Simulation summary

Sr2Bi2O5 [Ima2] / r2SCAN + SOC / electronic band gap at the r2SCAN+SOC level 1.66 eV
CaZnP2O7 [P2_1/c] / r2SCAN + SOC / electronic band gap at the r2SCAN+SOC level 5.39 eV
CdSiAsP [I2_12_12_1] / r2SCAN + SOC / electronic band gap at the r2SCAN+SOC level 1.47 eV
BaLaCuS3 [Pnma] / r2SCAN + SOC / electronic band gap at the r2SCAN+SOC level 1.21 eV
ZnInGaTe3S [P1] / r2SCAN + SOC / electronic band gap at the r2SCAN+SOC level 1.33 eV
NaTl2Sc3F12 [R-3m] / r2SCAN + SOC / electronic band gap at the r2SCAN+SOC level 5.56 eV
BaAs [C2/m] / r2SCAN + SOC / electronic band gap at the r2SCAN+SOC level 0.20 eV
C15H11NO2 [P2_1] / r2SCAN + SOC / electronic band gap at the r2SCAN+SOC level 1.95 eV
InSn3Cl7 [C2/m] / r2SCAN + SOC / electronic band gap at the r2SCAN+SOC level 2.60 eV
Cs2Y2ZrSe6 [C2/m] / r2SCAN + SOC / electronic band gap at the r2SCAN+SOC level 1.65 eV
LiAlS2 [Pna21] / r2SCAN + SOC / electronic band gap at the r2SCAN+SOC level 4.76 eV
C24H30Cl4N4O2 [P-1] / r2SCAN + SOC / electronic band gap at the r2SCAN+SOC level 2.83 eV
C6H4BO2Br [C2/c] / r2SCAN + SOC / electronic band gap at the r2SCAN+SOC level 3.83 eV
BaB2H6 [R3m] / r2SCAN + SOC / electronic band gap at the r2SCAN+SOC level 4.04 eV
C21H28N2O6 [P1] / r2SCAN + SOC / electronic band gap at the r2SCAN+SOC level 2.74 eV
LiPbYCl6 [P-31c] / r2SCAN + SOC / electronic band gap at the r2SCAN+SOC level 3.57 eV
In2SiF6 [P6_3mc] / r2SCAN + SOC / electronic band gap at the r2SCAN+SOC level 3.98 eV
fluornatrocoulsellite (Na3CaMg3AlF14) / r2SCAN + SOC / electronic band gap at the r2SCAN+SOC level 7.95 eV
IrGeP [Pmn21] / r2SCAN + SOC / electronic band gap at the r2SCAN+SOC level 0.14 eV
KLuP2O7 [P2_1/c] / r2SCAN + SOC / electronic band gap at the r2SCAN+SOC level 5.77 eV
KNaGa2H8 [R-3m] / r2SCAN + SOC / electronic band gap at the r2SCAN+SOC level 4.94 eV
KInTi2O6 [C2/c] / r2SCAN + SOC / electronic band gap at the r2SCAN+SOC level 4.25 eV
Li6MgO4 [P4_2/nmc] / r2SCAN + SOC / electronic band gap at the r2SCAN+SOC level 5.35 eV
K2HgSe [Fm-3m] / r2SCAN + SOC / electronic band gap at the r2SCAN+SOC level 1.97 eV
Ag6Si2O7 [P2_1] / r2SCAN + SOC / electronic band gap at the r2SCAN+SOC level 0.56 eV